Computed values

Calculations on hafnium molybdate (space group C2/m) with PET-MAD-S 1.6+D3(BJ) (machine-learned potential) yield a unit cell volume of 320.5 Å³ and a number of atoms in the cell of 22.
Calculations on Ba3MnTi2O9 (barium manganese titanium oxide) (space group P63mc) with r2SCAN+U yield a unit cell volume of 391.8 Å³ and a number of formula units Z of 2.
Calculations on InGa4AlN6 (indium gallium aluminum nitride) (space group P3m1) with PET-MAD-S 1.6 (machine-learned potential) yield a unit cell volume (Z = 1) of 142.5 Å³.
Calculations on TiZrGe2O8 (space group I-4m2) with PBE yield a cell volume of 276.9 Å³, a number of formula units Z of 2 and a volume per atom of 11.54 Å³.